Au (100)/hexagonal CuAlO2 (10-10) stack by r2SCAN+rVV10 with HSE06 band edges (remark: this method failed a lab check: a barrier's change between two metals on one substrate) -> n-type Schottky barrier 2.06 eV, p-type Schottky barrier 1.45 eV
tetragonal aluminum trifluoride (AlF3) in No. 129 by r2SCAN -> first-neighbor distance r(Al–F) 1.76 angstrom